Q: What does PET-MAD-S 1.6 (machine-learned potential) give for cesium aluminum bismuth hydride (CsAlBiH) in P3m1?
A: The Voigt–Reuss–Hill shear modulus is 15.63 GPa, the modulus of elasticity (Hill average) is 38.69 GPa, the elastic stiffness coefficient c$_{11}$ is 59.84 GPa, the elastic stiffness coefficient c$_{12}$ is 16.07 GPa, the elastic stiffness coefficient c$_{13}$ is 11.86 GPa and the elastic stiffness coefficient c$_{33}$ is 32.75 GPa.

Q: What does PBEsol give for indium bismuth antimonide (In$_2$BiSb) in P$\bar{4}$m2?
A: The Voigt–Reuss–Hill shear modulus is 16.78 GPa, the modulus of elasticity (Hill average) is 44.01 GPa, the maximum zone-centre vibrational frequency of the computational cell is 164.7 cm^-1, the ΔH$_{mix}$ relative to InSb (F$\bar{4}$3m) and InBi (F$\bar{4}$3m) is 4.777 meV per atom, the VRH Poisson's ratio is 0.311 and the isotropic aggregate V$_P$ is 3.090 km s⁻¹.

Task: estimate the MACE-MPA-0 (machine-learned potential) result for AuCu5Sn2 in I4/mmm.
Answer: Voigt–Reuss–Hill shear modulus 27.95 GPa, modulus of elasticity (Hill average) 77.29 GPa, elastic stiffness coefficient c$_{11}$ 140.8 GPa, elastic stiffness coefficient c$_{12}$ 92.98 GPa, elastic stiffness coefficient c$_{13}$ 95.72 GPa and elastic stiffness coefficient c$_{33}$ 137.1 GPa

Task: estimate the vdW-DF-cx result for SrPb2O2I2 in C2/m.
Answer: Voigt–Reuss–Hill shear modulus 13.36 GPa, modulus of elasticity (Hill average) 34.23 GPa, VRH Poisson's ratio 0.282, isotropic aggregate V$_P$ 2.577 km s⁻¹ and v$_t$ (polycrystal) 1.421 km s⁻¹

Q: What does r2SCAN give for chalcopyrite copper aluminum telluride?
A: The Voigt–Reuss–Hill shear modulus is 27.39 GPa, the modulus of elasticity (Hill average) is 70.59 GPa, the elastic stiffness coefficient c$_{11}$ is 79.82 GPa, the elastic stiffness coefficient c$_{12}$ is 43.43 GPa, the elastic stiffness coefficient c$_{13}$ is 44.12 GPa and the elastic stiffness coefficient c$_{33}$ is 78.15 GPa.

Q: What does PET-OMAD-S (machine-learned potential) give for B$_2$AsP in P$\bar{4}$m2?
A: The Voigt–Reuss–Hill shear modulus is 118.4 GPa, the modulus of elasticity (Hill average) is 279.1 GPa, the elastic stiffness coefficient c$_{11}$ is 319.2 GPa, the elastic stiffness coefficient c$_{12}$ is 33.52 GPa, the elastic stiffness coefficient c$_{13}$ is 82.48 GPa and the elastic stiffness coefficient c$_{33}$ is 267.7 GPa.

Q: What does EAM (force field) give for intermetallic Co$_4$Ni$_3$ in I4/mmm?
A: The Voigt–Reuss–Hill shear modulus is 71.96 GPa, the modulus of elasticity (Hill average) is 190.4 GPa, the elastic stiffness coefficient c$_{11}$ is 303.7 GPa, the elastic stiffness coefficient c$_{12}$ is 81.28 GPa, the elastic stiffness coefficient c$_{13}$ is 154.0 GPa and the elastic stiffness coefficient c$_{33}$ is 227.4 GPa.

Q: What does PBEsol give for lanthanum bismuth oxide (LaBiO$_4$) in C2/c?
A: The Voigt–Reuss–Hill shear modulus is 52.85 GPa, the modulus of elasticity (Hill average) is 138.1 GPa, the VRH Poisson's ratio is 0.307, the isotropic aggregate V$_P$ is 4.939 km s⁻¹ and the v$_t$ (polycrystal) is 2.606 km s⁻¹.